Within r²SCAN+D4, RbKCu2O2 (Amm2) is found to have a volume of the conventional unit cell of 266.1 Å³, a number of formula units Z of 2 and a volume per atom of 22.17 Å³.